DFT results

compound	space group	functional	remark	result
Mg6STe5	C2/m	PBEsol	-	cell volume V 583.4 Å³; number of formula units Z 2
NiCoSe2	P-3m1	r2SCAN	-	cell volume V 66.36 Å³; number of formula units Z 1; volume per atom 16.59 Å³
Ca2Si	Fm-3m	PBE	-	cell volume V (12 atoms) 367.6 Å³
AlVTiN	P-6m2	MS-B86bl	-	cell volume V (8 atoms) 99.48 Å³
Cu2Ge3O8	C2/m	r2SCAN	not the ground state	cell volume V (Z = 2) 267.8 Å³
B5N3PAs	Imm2	GFN1-xTB (tight binding)	-	cell volume V 167.7 Å³; number of atoms in the cell 20
LiSbO2	C2/c	r2SCAN	-	cell volume V (16 atoms) 256.3 Å³
ZrMoSe4	P-6m2	LDA	-	cell volume V (Z = 1) 127.4 Å³
Rb4TeSe	P4/mmm	LDA	-	cell volume V 258.6 Å³; number of formula units Z 1
Hf2SiGeO8	I-4m2	r2SCAN+D3(BJ)	-	cell volume V (24 atoms) 267.1 Å³
Ag6SbF12	R-3	r2SCAN	-	cell volume V (hexagonal axes, 57 atoms) 901.2 Å³
CuCs2As	Cmcm	r2SCAN+rVV10	-	cell volume V 538.6 Å³; number of formula units Z 4
NiYC2	Amm2	SG4	-	cell volume V 94.26 Å³; number of formula units Z 2
La3O4	R-3m	r2SCAN	-	cell volume V (hexagonal axes) 2226 Å³; number of formula units Z 18
Sn2CuAg	P-3m1	PBE	-	cell volume V 87.78 Å³; number of atoms in the cell 4
IrFe5	Cmmm	r2SCAN	-	cell volume V 148.2 Å³; number of atoms in the cell 12
InBi2TeSe3Cl	Cm	PBEsol+D3	-	cell volume V (16 atoms) 424.2 Å³
Ag3SiSe4	I-42m	r2SCAN+rVV10	-	cell volume V (Z = 2) 393.8 Å³
BaNdO4B	Amm2	r2SCAN	-	cell volume V 1498 Å³; number of atoms in the cell 98; volume per atom 15.29 Å³
SiOI2	Cmc21	r2SCAN+rVV10	-	cell volume V (Z = 4) 570.4 Å³
Rh2YGe2	I4/mmm	LDA	-	cell volume V (Z = 2) 167.2 Å³
Fe4Nb3Ge4	Immm	r2SCAN	-	cell volume V (22 atoms) 324.1 Å³
beta-Sn3N4	-	PET-MAD-S 1.6 (machine-learned potential)	-	cell volume V (14 atoms) 234.6 Å³
D8₈ Mn5Si3	-	r2SCAN	-	cell volume V 202.4 Å³; number of formula units Z 2
Kr	R-3m	PET-OMAD-S+D3(BJ) (machine-learned potential)	-	cell volume V (hexagonal axes, 9 atoms) 1183 Å³
ilmenite-type SnZnO3	-	PET-MAD-S 1.6 (machine-learned potential)	-	cell volume V (hexagonal axes, Z = 6) 341.9 Å³
ScCuLa2O6	P2_1/c	r2SCAN+U	-	cell volume V 250.0 Å³; number of atoms in the cell 20
ZrCu2Zn3	P6/mmm	r2SCAN	-	cell volume V 87.00 Å³; number of formula units Z 1
CuKS	Cmcm	PET-MAD-S 1.6+D3(BJ) (machine-learned potential)	-	cell volume V 251.3 Å³; number of formula units Z 4
WCoPt	Imm2	HISS	-	cell volume V 80.04 Å³; number of atoms in the cell 6
RbK2Cl3	I4/mmm	PBEsol	-	cell volume V (Z = 2) 385.4 Å³
In8AuPd6	R-3	PBEsol	-	cell volume V (hexagonal axes, Z = 3) 874.3 Å³